First-principles data

Nb2GeB2 [P-6m2] / r2SCAN with the coupling to phonons / linear specific heat coefficient at the r2SCAN level: 5.96 mJ/(mol K²)
C2MoTa [P-3m1] / DFT (PBEsol) / formation enthalpy: -0.13 eV/atom